Calculated properties

When holes in the valence band of orthorhombic silicon diarsenide is calculated with r2SCAN + SOC (remark: The undoped crystal's own electrons and holes change the coefficient by 10 μV/K or more up to 10¹⁸ per cm³ at 900 K, and the second set's often at heavier doping and lower temperature too. Those values hang on the gap, and on giving electrons and holes the same relaxation time. r2SCAN usually makes a gap too narrow. HSE06 gives these bands a gap of 1.50 eV), the thermopower at 600 K for a doping level of 1e+18 cm⁻³ is 551 μV K⁻¹, the thermopower at 600 K for a doping level of 1e+19 cm⁻³ is 356 μV K⁻¹, the thermopower at 600 K for a doping level of 1e+20 cm⁻³ is 184 μV K⁻¹ and the thermopower at 600 K for a doping level of 1e+21 cm⁻³ is 61 μV K⁻¹.
We ran HSE06 + SOC on holes in the valence band of Bi2SeS2 (space group Immm, #71) and found that its thermopower at 600 K for a doping level of 1e+18 cm⁻³ is 324 μV K⁻¹, its thermopower at 600 K for a doping level of 1e+19 cm⁻³ is 343 μV K⁻¹, its thermopower at 600 K for a doping level of 1e+20 cm⁻³ is 187 μV K⁻¹ and its thermopower at 600 K for a doping level of 1e+21 cm⁻³ is 70 μV K⁻¹.